Simulation summary

r²SCAN gives Zr₂ReTc₃ intermetallic [P6₃/mmc] a density of 10.72 g/cm³, an energy above competing phases of 7 meV/atom, a cohesive energy of 6.65 eV/atom and a states at Fermi level of 0.88 per eV per atom.

r²SCAN predicts that URuGa2 [Cmcm] has a density of 11.05 g/cm³, an energy above competing phases of -12 meV/atom, a cohesive energy of 4.83 eV/atom and a states at Fermi level of 0.45 per eV per atom.

GGA-PBE predicts that sodium vanadium oxide (Na₂V₃O₆) [C2/m] has a density of 4.10 g/cm³, an energy above competing phases of 13 meV/atom, a cohesive energy of 5.56 eV/atom and a states at Fermi level of 0.27 per eV per atom.

r2SCAN+rVV10 gives LuAuSe2 [Pnma] a density of 8.89 g/cm³, an energy above competing phases of 78 meV/atom and a cohesive energy of 4.71 eV/atom.

r²SCAN predicts that lithium lanthanum rhodium boride (LiLaRh₄B₄) [F222] has a density of 6.97 g/cm³, an energy above competing phases of 45 meV/atom, a cohesive energy of 5.81 eV/atom and a states at Fermi level of 0.19 per eV per atom.

r2SCAN+U predicts that Fe2P2O7 [P21/c] has a density of 3.96 g/cm³ and an energy above competing phases of 52 meV/atom.

When NaNbO3 (orthorhombic, Pbcm) is measured, the density is 4.55 g/cm³. GGA-PBE predicts that sodium niobium oxide (NaNbO₃) [Pnma] has a density of 4.35 g/cm³, an energy above competing phases of 167 meV/atom and a cohesive energy of 5.84 eV/atom.

r2SCAN+rVV10 gives rhombohedral BiBa₂SbO₆ a density of 7.49 g/cm³, an energy above competing phases of -65 meV/atom and a cohesive energy of 5.00 eV/atom.

r²SCAN gives hafnium zirconium nitride (Hf₄Zr₄N) [P3m1] a density of 9.70 g/cm³, an energy above competing phases of 22 meV/atom, a cohesive energy of 6.35 eV/atom and a states at Fermi level of 0.58 per eV per atom.

r²SCAN gives CSi₇ [I4̄2m] a density of 2.527 g/cm³, a mean distance to the nearest neighbour of 2.096 Å, a lattice constant a of 5.174 Å, a lattice constant c of 10.24 Å and a mean distance from the C site to its 4 nearest neighbours of 1.947 Å.

GGA-PBEsol predicts that lead mercury oxide (PbHgO₂) [R3̄m] has a density of 8.933 g/cm³, a mean distance to the nearest neighbour of 2.122 Å, a lattice constant a of 3.812 Å and a mean distance from the Pb site to its 6 nearest neighbours of 2.539 Å.

r²SCAN predicts that Na2Li2CaP2 [R-3m] has a density of 1.97 g/cm³, an energy above competing phases of 25 meV/atom and a cohesive energy of 2.84 eV/atom.

When unstrained Au (native gold, Fm-3m) is measured, the density is 19.3 g/cm³. GGA-PBEsol predicts that Au (+3% biaxial strain in the (110) plane) has a density of 18.71 g/cm³, a mean distance to the nearest neighbour of 2.798 Å, a shortest distance from Au to its first shell of neighbours of 2.798 Å, a longest distance from Au to its first shell of neighbours of 2.973 Å and a strain normal to the (110) plane of -3.068 %.

GGA-PBE gives Ti₂ON [P4/mmm] a density of 5.39 g/cm³, a cohesive energy of 6.76 eV/atom and a states at Fermi level of 0.56 per eV per atom.

GGA-PBE gives Zn₇S₃Se₂Te₂ [Imm2] a density of 4.871 g/cm³, a mean distance to the nearest neighbour of 2.431 Å, a lattice constant a of 4.060 Å, a lattice constant b of 28.47 Å, a lattice constant c of 5.703 Å and a mean distance from the Zn site to its 4 nearest neighbours of 2.487 Å.

r²SCAN predicts that zirconium niobium carbide (ZrNb₃C₄) [Pmmm] has a density of 7.445 g/cm³, a mean distance to the nearest neighbour of 2.249 Å, a lattice constant a of 3.204 Å, a lattice constant b of 4.531 Å, a lattice constant c of 6.422 Å and a mean distance from the Nb site to its 6 nearest neighbours of 2.260 Å.